Simulation summary

- tetragonal YFe₈Co₄ (I4/mmm): DFT-r2SCAN maximum local magnetic moment 2.92 μB, magnetisation μ_0M 1.98 T, magnitude of the spin polarisation P at the Fermi energy 55 %, energy of the lowest non-ferromagnetic order relative to the ferromagnetic state 265 meV per magnetic atom
- monoclinic Ag₂ZnRuO₄ (P2₁/m): DFT-r2SCAN maximum local magnetic moment 1.50 μB, magnetisation μ_0M 0.00 T